Computed values

hafnon (hafnium silicate) | r2SCAN, for its lowest face | γ_s: 1.17 J/m2 | ionization potential of the surface: 7.78 eV
SbP3O4F4 (P1) | r2SCAN+D3(BJ) | density ρ: 3.145 g/cm³ | average nearest-neighbor distance ⟨d_NN⟩: 1.650 angstrom | a-axis lattice constant: 5.261 angstrom | cell length b: 6.054 angstrom | cell length c: 6.981 angstrom | average Sb-site bond length (3 nearest neighbors): 2.012 angstrom
La2Ni2Ga (C2/c) | DFT-r2SCAN | bulk elastic modulus: 77 GPa
Mo6Zn7O24 (P-1) | r2SCAN+U shifted to the HSE06 gap | theoretical onset energy in excess of the band gap E_g: 0.06 eV | direct absorption edge (α = 10 μm⁻¹): 4.44 eV | α_dir(589 nm): 1.6 per μm | ideal PCE at 0.5 μm absorber thickness (direct transitions only): 17.0 %
K2VF5·H2O (C2/c) | r2SCAN+U | E above hull: 0.0 meV/atom | density ρ: 2.69 g/cm³
C18H11F (P2_1) | r2SCAN+rVV10 shifted to the HSE06 gap | refractive index for 589 nm light polarised at an angle of 17° to the a-axis: 1.68 | n_b(589 nm): 2.18 | principal refractive index at 589 nm (axis inclined 26° to c): 3.43
Co13Ga9 (C2/m) | DFT-r2SCAN | average Bader charge of Co: -0.18 e | average Bader charge of Ga: 0.26 e
Pt3W (P6_3/mmc), Nb_W center, 1/6 substitution | DFT-PBEsol | DOS near E_F (about ±0.4 eV): 0.576 states/eV per atom
BaB2O4 (Imma) | DFT-HSE06 | theoretical VBM–CBM gap: 6.84 eV; vs observed: BaB2O4 (R3c): band gap 6.2 eV (direct)
MnAu8Ga2 (P-1) | DFT-r2SCAN | Mn 3d electron count per atom (filled states): 5.4 | centroid of the occupied Mn 3d PDOS (E_F = 0): -3.66 eV | Au 5d electron count per atom (filled states): 9.7 | centroid of the occupied Au 5d PDOS (E_F = 0): -4.75 eV | Ga 4s electron count per atom (filled states): 1.4 | centroid of the occupied Ga 4s PDOS (E_F = 0): -6.97 eV
CrCu2Na2Te4 (C2/m) | DFT-r2SCAN | theoretical VBM–CBM gap: 0.00 eV
Sr2AlTaO6 (P4/mmm) | DFT-r2SCAN | effective hole mass parallel to the ab plane: 0.94 m_0
perovskite calcium manganite (Pnma), (010) facet | DFT-r2SCAN (remark: may be polar) | surface energy σ: 1.43 J/m2
Cu2ZnGeTe4 (I-4) | HSE06 + SOC | undoped electrical conductivity over relaxation time along the a axis at 300 K: 0.0011 ×10¹⁸ per Ω m s | undoped electrical conductivity over relaxation time along the a axis at 600 K: 0.11 ×10¹⁸ per Ω m s | undoped electrical conductivity over relaxation time along the a axis at 900 K: 0.70 ×10¹⁸ per Ω m s | σ_c/τ (undoped, 300 K): 0.00096 ×10¹⁸ per Ω m s | σ_c/τ (undoped, 600 K): 0.099 ×10¹⁸ per Ω m s | σ_c/τ (undoped, 900 K): 0.58 ×10¹⁸ per Ω m s
ordered LaOI0.25Cl0.75 (P4mm) | r2SCAN+rVV10 | mean atomic volume: 21.0 A^3/atom
InMg11La (C2/m) | DFT-r2SCAN | minimum magnesium–indium bond distance d_min: 2.94 angstrom | shortest Mg–Mg distance: 2.94 angstrom | minimum lanthanum–magnesium bond distance d_min: 3.63 angstrom